[r²SCAN] CaRu2O6 (calcium ruthenium oxide) in P-31m, No. 162: total spin moment = 0.00 μB/formula unit
[PBEsol+SOC] Co2AuSn in P4/mmm (remark: another spin order may be lower): net moment = 1.20 μB/formula unit
[PBEsol] Nb3PtC2 (niobium platinum carbide) in P6_3/mmc, No. 194: total moment μ_tot = 0.00 μB per formula unit
[r²SCAN] Sr2La2Cu3O10 (strontium lanthanum copper oxide) in I4/mmm, No. 139: magnetic moment = 0.00 μB per formula unit
[r²SCAN] Ba2Ag5O6 (barium silver oxide) in P4/mmm, No. 123: total spin moment = 0.00 μB per formula unit
[LDA] Heusler TiMnCo2 in Fm-3m, No. 225: net moment = 4.71 μB/formula unit
[vdW-DF-cx+U+SOC] TmNi2P2 (thulium nickel phosphide) in I4/mmm, No. 139 (remark: other calculations of this phase find no net moment): magnetic moment per formula unit = 1.17 μB
[r²SCAN] Ti2Ta8O (titanium tantalum oxide) in C2/m, No. 12: magnetic moment per formula unit = 0.00 μB
[r2SCAN+rVV10] Ba6IrO2 (barium iridium oxide) in C2/c, No. 15: total magnetic moment per formula unit = 0.65 μB
[r²SCAN] Tl3AsSe4 in Pnma, No. 62: net moment = 0.00 μB/formula unit
[PBE] Fe4Co8GaSi3 (iron cobalt gallium silicide) in R-3m, No. 166: total magnetic moment per formula unit = 21.84 μB
[PBEsol] Ag2Cu3F8 (silver copper fluoride) in C2/m, No. 12: net magnetisation per formula unit = 3.00 μ_B
[r2SCAN+rVV10] K2NaSbSe4 in I-42m: net moment per formula unit = 0.00 μB
[r²SCAN] Rb2U3O14Te2 in P-1, No. 2: total magnetic moment per formula unit = 0.00 μB
[r²SCAN] Sc2B3N5 in C2, No. 5: total spin moment = 0.00 μB per formula unit
[r2SCAN+rVV10] Ga3AsTe2Br2 in P3m1, No. 156: magnetic moment = 0.00 μB per formula unit
[r2SCAN+rVV10] CrSeS in P21/m: total magnetic moment per formula unit = 2.26 μB
[r2SCAN+U] Ba2NiIrO6 (barium nickel iridium oxide) in P6_3mc, No. 186: magnetic moment per formula unit = 0.00 μB
[r2SCAN+U+rVV10] inverse trirutile WCr2O6 in P4_2/mnm, No. 136: total magnetic moment = 0.00 μB per formula unit
[r²SCAN] Ca2SiO4 in Fd-3m, No. 227: total magnetic moment = 0.00 μB/formula unit
[HSE06+D3] LiTlSe (lithium thallium selenide) in Pnma, No. 62: magnetic moment = 0.00 μB/formula unit
[r²SCAN] Fe-Ir-Pd compound Fe3IrPd12 in P4/mmm, No. 123: magnetic moment per formula unit = 15.76 μB
[r²SCAN] HfCu2P2 (hafnium copper phosphide) in P-3m1, No. 164: net moment per formula unit = 0.00 μB
[r²SCAN] Sn7Be16NbGe8As32 in P-4, No. 81 (remark: the magnetic order is undecided): net moment per formula unit = 1.00 μB
[PBE] Heusler AlHfCu2 in Fm-3m, No. 225: magnetic moment = 0.00 μB/formula unit
[r²SCAN] GaInAg2SeS3 in P1, No. 1: net magnetic moment = 0.00 μB per formula unit
[HSE06] Fe2AlGe in Fm-3m: magnetic moment = 0.00 μB/formula unit
[HSE06] Mn2Ca2Ge2C in C2/m, No. 12 (remark: another spin order may be lower): net magnetic moment = 7.38 μB per formula unit
[r²SCAN] NaAlTe2 in I-42d: total moment μ_tot = 0.00 μB per formula unit
[r²SCAN] Fe-Pt-Pd compound Fe6PtPd in Cm, No. 8 (remark: doubtful: it relaxed to a cell whose proportions differ from the given one's by over 8%; another spin order may be lower): total spin moment per formula unit = 18.38 μB
[PBE] DyIr2B (dysprosium iridium boride) in P6_222, No. 180 (remark: 4f moments left out): net magnetic moment = 0.00 μB/formula unit
[r2SCAN+rVV10] Pd-Cu-Bi compound PdCu2Bi in P3, No. 143: total spin moment per formula unit = 0.00 μB